First-principles data

KCeMo2O8 [P-3m1]; r2SCAN+U; density-of-states mass of conduction electrons: 3.8 mₑ; N_c at room temperature: 1.8e+20 cm^-3; energy distance to the next-lowest conduction band with the same spin orientation: 0.00 eV; energy separation to the opposite-spin conduction band minimum: 0.04 eV; hole density-of-states effective mass: 28 mₑ; effective DOS N_v (T = 300 K): 3.6e+21 cm^-3
Ba2MgBr6 [P2_1/c]; r2SCAN+rVV10; density-of-states mass of conduction electrons: 0.35 mₑ; N_c at room temperature: 5.2e+18 cm^-3; energy separation to the next conduction band: 0.26 eV; hole mass: 2.0 mₑ; hole density-of-states effective mass: 2.3 mₑ; effective DOS N_v (T = 300 K): 9e+19 cm^-3
VW3(PO4)6 [P1]; r2SCAN+U; density-of-states mass of conduction electrons: 4.0 mₑ; N_c at room temperature: 2e+20 cm^-3; energy distance to the next-lowest conduction band with the same spin orientation: 0.07 eV; energy separation to the opposite-spin conduction band minimum: 0.54 eV; hole mass: 26 mₑ; hole density-of-states effective mass: 9.9 mₑ
Ag3FeF7 [Cm]; r2SCAN+U; density-of-states mass of conduction electrons: 3.3 mₑ; N_c at room temperature: 1.5e+20 cm^-3; energy distance to the next-lowest conduction band with the same spin orientation: 2.39 eV; energy separation to the opposite-spin conduction band minimum: 1.95 eV; hole mass: 8.2 mₑ; hole density-of-states effective mass: 6.6 mₑ